Computed values

Formula; Symmetry; Theory; Unit cell volume (12 atoms) [Å³]
InGa₅P₃Bi₃; P3m1, no. 156; PET-OMat-S (machine-learned potential); 333.1